{"formula": "orthorhombic Sr3Pd2As3", "sg": "Cmcm", "xc": "r2SCAN", "unit cell volume (32 atoms) [Å³]": 789.2}